Simulation summary

With HSE12s, we obtain for a two-dimensional structure of CdSn2I6 (C2/m) (2 layers) a surface electron affinity of 3.66 eV.

With PBEsol, we obtain for the (11-20) surface of La2NiZnO6 (R-3) (5.5 Å film) a surface electron affinity of 5.75 eV.

With HSE06, we obtain for the (010) CsSmZnTe3 surface (Cmcm) (terminated by Cs over 2 Te, from the bulk band edges) (remark: 4f levels left out) a surface electron affinity of 1.31 eV.

With r2SCAN, we obtain for the (110) FrInO2 surface (I-42d) (11.2 Å film) a surface electron affinity of 2.83 eV.

Calculations on a thin (001)-oriented layer of ordered Cd0.5Hg0.5Te (about 12 Å thick (on the ordered crystal's own axes)) with HSE12s yield an electron affinity of 3.62 eV.

Calculations on the (10-11) BaMgNiF6 surface (P-31c) (terminated by F over F and Mg, from the bulk band edges) with HSE06 yield a surface electron affinity of 1.47 eV.

With HSE06, we obtain for the (110) MgBeSe2 surface (I-42d) (terminated by Se over MgBe, from the bulk band edges) a surface electron affinity of 2.87 eV.

With r2SCAN+U, we obtain for the (132) Ti2VO5 surface (C2/c) (terminated by Ti2VO5 over Ti2VO5, from the bulk band edges) a surface electron affinity of 3.85 eV.

With HSE06, we obtain for the (111) surface of Sc2Zr2O7 (C2/m) (ending in O over O and Sc, from the bulk band edges) a surface electron affinity of 1.48 eV.

With r2SCAN, we obtain for the (100) CuAu-ordered GaAs0.5P0.5 surface (P-4m2) (terminated by GaP over GaAs, from the bulk band edges) a surface electron affinity of 3.74 eV.

With HSE06, we obtain for the (010) Bi3AsTe3 surface (P21/m) (4.3 Å film) a surface electron affinity of 4.26 eV.

Calculations on the (11-20) CaCu2S2 surface (P-3m1) (7.7 Å film) with PBEsol yield a surface electron affinity of 2.72 eV.

With LDA, we obtain for a two-dimensional structure of ordered ReS0.5Se1.5 (P-1) (2 layers) a surface electron affinity of 4.23 eV.

With HSE06, we obtain for the (20-1) KTeOF3 surface (P21) (terminated by a half-occupied layer of F over K, Te, a half-occupied layer of F and O2F2, from the bulk band edges) a surface electron affinity of 2.01 eV.

With r2SCAN, we obtain for the (010) surface of GaV2O5 (P-1) (ending in 2 O over 2 O and GaVO2, from the bulk band edges) a surface electron affinity of 4.92 eV.

With HSE06, we obtain for the (110) LaGaTiO5 surface (C2/c) (terminated by O over LaGaO, from the bulk band edges) a surface electron affinity of 2.02 eV.

Calculations on the (010) surface of TlMnCl3 (Pnma) (7.5 Å film) with PBEsol yield a surface electron affinity of 3.77 eV.

Calculations on the (10-11) SrIr2O6 surface (P-31m) (terminated by 2 O over Ir, from the bulk band edges) with HSE06 yield a surface electron affinity of 4.91 eV.

With r2SCAN, we obtain for the (0001) RbMg(CO3)F surface (P-62m) (terminated by MgCO3 over RbF, from the bulk band edges) a surface electron affinity of 0.69 eV.

Calculations on a (010) film of FrLi2As (about 14 Å thick (on the ordered crystal's own axes), with In for the outermost Li) with HSE06 yield an electron affinity of 2.98 eV.

Calculations on the (0001) surface of Cs2NaCrF6 (R-3m) (ending in half a plane of Na over Cs, from the bulk band edges) with r2SCAN+U yield a surface electron affinity of 0.48 eV.

Calculations on the (110) TiO2-II surface (Pbcn) (terminated by O over Ti, from the bulk band edges) with r2SCAN yield a surface electron affinity of 4.28 eV. When TiO2 (phase not stated) is measured, the surface electron affinity is 4.8 eV (single crystal, (110) face, derived from measured work function minus bulk Fermi level depth, UPS and conductivity).

Calculations on the (001) BiAsN surface (Cm) (terminated by Bi over As, from the bulk band edges) with r2SCAN+rVV10 yield a surface electron affinity of 3.34 eV.

Calculations on a two-dimensional structure of PbAt2 (two layers, turned 180°, At over a deeper At) with rev-vdW-DF2 yield an electron affinity of 4.14 eV.